{"formula": "Ag3I2Br", "sg": "P-6m2", "xc": "PBE", "unit cell volume (6 atoms) [Å³]": 170.3}
{"formula": "tantalum niobium telluride TaNbTe8", "sg": "P422, #89", "xc": "LDA", "unit cell volume [Å³]": 286.1, "number of formula units Z": 1}
{"formula": "dhcp aluminum", "sg": "P6_3/mmc, #194", "xc": "EAM (force field)", "unit cell volume (4 atoms) [Å³]": 66.87}
{"formula": "Ag-Pd-Sn compound Ag2Pd3Sn", "sg": "C2/m, #12", "xc": "r2SCAN", "unit cell volume [Å³]": 198.0, "number of formula units Z": 2}